DFT results

* La₈Zn₂Ga (space group No. 12): r2SCAN maximum ρλ over the transport axes 28.3 ×10⁻¹⁶ Ω m²
* RbMgNpTe₃ (space group No. 63): r2SCAN+rVV10 formation energy relative to the convex hull 12 meV per atom, energy of cohesion 3.80 eV per atom, density 5.51 g/cm³, formation enthalpy with spin-orbit coupling -1.214 eV per atom
* Fr₂AgIrF₆ (space group No. 225): r2SCAN 4d orbital population per Ag atom (occupied states) 9.9, centroid of the occupied Ag 4d PDOS (E_VBM = 0) -2.28 eV, 5d orbital population per Ir atom (occupied states) 7.0, centroid of the occupied Ir 5d PDOS (E_VBM = 0) -1.65 eV, 2p orbital population per F atom (occupied states) 5.7, centroid of the occupied F 2p PDOS (E_VBM = 0) -4.76 eV
* B₄PAs₂Sb (space group No. 25): r2SCAN lowest q = 0 optical phonon frequency ν_opt (minus sign if imaginary) 142.4 cm-1, average κ_L at 300 K 170.7 W/m·K, directionally averaged lattice thermal conductivity at 300 K without isotope scattering 192.3 W/m·K
* Sc2PdZn (space group Fm-3m): r2SCAN unscreened plasma energy of the conduction electrons 5.09 eV, lowest bulk plasmon energy 13.04 eV, localized surface plasmon resonance quality factor −ε_1/ε_2 at 633 nm 0.48, fraction of incident sunlight absorbed by an opaque specimen 41 %, daylight transmittance of a 10 nm film 57 %, mean interband ε″ (800–2500 nm) 16
* RbSbBrF₃(11̄0) (space group No. 2), top layer F, then Sb, from the bulk band edges: r2SCAN surface ionisation energy 6.33 eV
* Hg₂SiTe₄(101) (space group No. 121), 11.1 Å film: r2SCAN theoretical E_g^dir 1.472 eV
* CoSnSe3 (space group P21/m): r2SCAN+rVV10 Se 4p-band center vs. E_F (occupied states) -3.40 eV